monoclinic SrOsO3 in C2/m, (001) slab, 12.3 Å thick; GGA-PBEsol (remark: doubtful: the gap is so narrow that the bands may be crossed or inverted); computed bandgap: 0.09 eV